First-principles data

According to r²SCAN, Ca2Cu3ZnP4 (calcium copper zinc phosphide) (P-4m2) has an energy above hull of 81 meV/atom, a cohesive energy of 3.72 eV/atom, a states at Fermi level of 0.12 per eV per atom, an unenhanced Sommerfeld coefficient of 2.9 mJ/(mol K²) and a density of 4.70 g/cm³.
According to r²SCAN, La2Sc4Si3O2 (I4/mmm) has an energy above hull of 37 meV/atom, a cohesive energy of 5.69 eV/atom, a states at Fermi level of 0.33 per eV per atom, an unenhanced Sommerfeld coefficient of 8.7 mJ/(mol K²) and a density of 4.35 g/cm³.